Q: What does Boltzmann equation in r2SCAN, with Ta's mass set to 26 give for Mg2Al2Ta2O9 (P-3c1, #165) (temperature: 300, mass of: Ta, mass: 26.0)?
A: The directionally averaged κ_L at 300 K from the r2SCAN phonon BTE with one element's mass altered is 10.80 W m⁻¹ K⁻¹, the largest principal value of the r2SCAN BTE lattice thermal conductivity tensor at 300 K with the mass of one element artificially altered is 12.98 W m⁻¹ K⁻¹, the lattice thermal conductivity along the least conductive direction at 300 K (BTE, r2SCAN, one element's atomic mass modified) is 9.71 W m⁻¹ K⁻¹, the ratio of maximum to minimum directional lattice thermal conductivity at 300 K from the Boltzmann transport equation with r2SCAN and an altered atomic mass for one element is 1.34, the orientationally averaged lattice thermal conductivity κ_l at 300 K with monoisotopic elements and mass substitution on one species (Peierls–Boltzmann equation, r2SCAN) is 10.94 W m⁻¹ K⁻¹ and the average frequency-normalised phonon broadening at 300 K from Boltzmann transport in r2SCAN with a modified mass for one element is 1.34 %.

Q: What does Boltzmann equation in r2SCAN, with Al's mass set to 69.7 give for MgAlSiP3 (C222, #21) (temperature: 300, mass of: Al, mass: 69.7)?
A: The directionally averaged κ_L at 300 K from the r2SCAN phonon BTE with one element's mass altered is 24.93 W m⁻¹ K⁻¹, the largest principal value of the r2SCAN BTE lattice thermal conductivity tensor at 300 K with the mass of one element artificially altered is 28.59 W m⁻¹ K⁻¹, the lattice thermal conductivity along the least conductive direction at 300 K (BTE, r2SCAN, one element's atomic mass modified) is 20.50 W m⁻¹ K⁻¹, the ratio of maximum to minimum directional lattice thermal conductivity at 300 K from the Boltzmann transport equation with r2SCAN and an altered atomic mass for one element is 1.39, the orientationally averaged lattice thermal conductivity κ_l at 300 K with monoisotopic elements and mass substitution on one species (Peierls–Boltzmann equation, r2SCAN) is 25.23 W m⁻¹ K⁻¹ and the average frequency-normalised phonon broadening at 300 K from Boltzmann transport in r2SCAN with a modified mass for one element is 0.50 %.